Compound & Space group & Theory & Remark & Result \\
\hline
ZrTiAs2 & P-6m2, no. 187 & MS-PBEl & - & volume of the unit cell 150.3 Å³; number of formula units Z 2; volume per atom 18.79 Å³ \\
Mg4MnS5 & I4/mmm & DFT (r2SCAN) & - & volume of the unit cell 351.2 Å³; number of atoms in the cell 20 \\
MgCu2SnS4 & P-42m, no. 111 & PET-OMat-S (machine-learned potential) & - & volume of the unit cell (8 atoms) 168.2 Å³; volume per atom 21.02 Å³ \\
Ne (neon) & Fm-3m, no. 225 & HSE06+D3 & doubtful: two programs disagree under rVV10 & volume of the unit cell 72.17 Å³; number of atoms in the cell 4 \\
NaLi5(CO3)3 & P1, no. 1 & hybrid DFT (HSE06) & - & volume of the unit cell (36 atoms) 353.5 Å³ \\
MgNi2Ga & Fm-3m, no. 225 & SOGGA & - & volume of the unit cell 197.9 Å³; number of formula units Z 4 \\
Sr3Bi4O9 & P1 & r2SCAN+rVV10 & - & volume of the unit cell (Z = 4) 1177 Å³; volume per atom 18.39 Å³ \\
SrMn2(PO4)2 & R-3, no. 148 & r2SCAN+U & - & volume of the unit cell (hexagonal axes, Z = 3) 458.2 Å³ \\
beta-elemental tin & I41/amd, no. 141 & DFT-PBE & - & volume of the unit cell (4 atoms) 112.8 Å³; volume per atom 28.21 Å³ \\
CaScAl6 & P4/mmm, no. 123 & DFT-PBEsol & - & volume of the unit cell 144.2 Å³; number of formula units Z 1 \\
SiN2 & Pa-3, no. 205 & DFT-PBEsol & - & volume of the unit cell (12 atoms) 88.13 Å³; volume per atom 7.344 Å³ \\
Al2BAs2Sb & Imm2, no. 44 & revTPSS & - & volume of the unit cell 256.6 Å³; number of atoms in the cell 12 \\
Ag2PbCdTe4 & I-4, no. 82 & r2SCAN+rVV10 & - & volume of the unit cell (16 atoms) 546.1 Å³ \\
Al2S3 & Cc & PET-OMat-S (machine-learned potential) & - & volume of the unit cell 449.9 Å³; number of atoms in the cell 20 \\
La4Au3Li & Pmm2, no. 25 & PET-OMat-S (machine-learned potential) & - & volume of the unit cell 225.7 Å³; number of formula units Z 1 \\
TiSnZrS6 & P-31c, no. 163 & r2SCAN+rVV10 & - & volume of the unit cell 394.9 Å³; number of atoms in the cell 18 \\